Formula	Space group	Theory	Remark	Result
C9Si	R3m	PET-OMat-S (machine-learned potential)	-	unit cell volume (hexagonal axes, Z = 3) 197.4 Å³
CdS	C2/m, monoclinic	r2SCAN+rVV10	-	unit cell volume 2862 Å³; number of atoms in the cell 104
LiPaI₆	C2, monoclinic	r2SCAN+rVV10	-	unit cell volume 641.0 Å³; number of formula units Z 2; volume per atom 40.06 Å³
Mg₂Pt₆B	Fm-3m, cubic	DFT-r2SCAN	-	unit-cell volume (Z = 4) 527.5 Å³
MgAl	R-3m, rhombohedral	MACE-MPA-0 (machine-learned potential)	-	unit cell volume (hexagonal axes, 6 atoms) 117.3 Å³
Mg3ZnCd2Cl6	C2/m	DFT-HSE06	-	volume of the unit cell (24 atoms) 722.1 Å³
Ge3SiO8	P2	DFT-r2SCAN	-	unit-cell volume 105.3 Å³; number of formula units Z 1; volume per atom 8.778 Å³
Co₂AuAl₄	Imm2, orthorhombic	MACE-MPA-0 (machine-learned potential)	doubtful: it relaxed to a cell whose proportions differ from the given one's by over 8%	unit cell volume 193.3 Å³; number of atoms in the cell 14; volume per atom 13.81 Å³
PbGe₅SSe₅	Pm, monoclinic	DFT-PBEsol	-	unit cell volume 271.3 Å³; number of formula units Z 1
Na₂Ge₂Se₅	P2₁/c, monoclinic	r2SCAN+rVV10	-	unit-cell volume (72 atoms) 2017 Å³
CdSnSb₂	I-42d, tetragonal	DFT-r2SCAN	-	volume of the conventional unit cell 560.1 Å³; number of atoms in the cell 16; volume per atom 35.00 Å³
B₂NP	P3m1, trigonal	DFT-PBEsol	-	unit-cell volume 34.76 Å³; number of atoms in the cell 4
HgZnO2	R-3m	DFT-PBEsol	-	unit cell volume (hexagonal axes) 160.3 Å³; number of atoms in the cell 12
Sc6AsSe5	C2/m	PET-OMat-S (machine-learned potential)	-	cell volume (Z = 2) 496.9 Å³; volume per atom 20.70 Å³
ScCo₆Ge₄	P-6m2, hexagonal	DFT-r2SCAN	-	cell volume (11 atoms) 142.0 Å³
MgGa(CN2)2F	P-1	r2SCANh	-	unit cell volume (18 atoms) 208.8 Å³
Ge₃Se₄	P2₁2₁2₁, orthorhombic	r2SCAN+rVV10	-	unit cell volume (Z = 4) 724.6 Å³
SnGe	F-43m, cubic	DFT-PBEsol	-	unit cell volume 228.0 Å³; number of formula units Z 4
Y3Li2Ag	P4/mmm	WC	-	unit-cell volume (Z = 1) 145.3 Å³; volume per atom 24.22 Å³
Ag₂MgSnTe₄	I-42m, tetragonal	r2SCAN+rVV10	-	unit cell volume 529.0 Å³; number of formula units Z 2
CaZrP₂O₈	P-3m1, trigonal	SCAN	-	unit-cell volume (Z = 1) 156.9 Å³; volume per atom 13.08 Å³
Y₂SeTe₂	P-6m2, hexagonal	DFT-r2SCAN	-	unit cell volume (Z = 1) 179.1 Å³; volume per atom 35.83 Å³
wolframite-type InNbO₄	-	r2SCAN+rVV10	-	unit cell volume (12 atoms) 144.0 Å³
Mn2CoNi12	C2/m	MEAM (force field)	-	volume of the conventional unit cell 333.0 Å³; number of atoms in the cell 30
Zr4N3	Cmmm	rMS-RPBEl	-	conventional cell volume 194.5 Å³; number of atoms in the cell 14
Na2Li3Cu2Ge2	P-3m1	DFT-PBE	-	unit cell volume 156.7 Å³; number of formula units Z 1
Ga3Al2N2Sb3	Cm	PET-OMat-S (machine-learned potential)	-	unit cell volume 410.2 Å³; number of atoms in the cell 20
chalcopyrite CuAlS₂	I-42d, tetragonal	DFT-r2SCAN	-	unit cell volume 293.8 Å³; number of formula units Z 4; volume per atom 18.36 Å³
MoPt₅	P-62m, hexagonal	DFT-PBEsol	-	unit cell volume (Z = 1) 90.03 Å³
C6H14N8NiO2	P21/c	rVV10	-	unit cell volume 541.6 Å³; number of atoms in the cell 62
Ca₂Ni₃ZnAs₄	P-4m2, tetragonal	DFT-r2SCAN	-	cell volume (10 atoms) 168.5 Å³
Au₂HgSiSe₄	Pmn2₁, orthorhombic	PET-OMAD-S (machine-learned potential)	-	cell volume (Z = 2) 392.2 Å³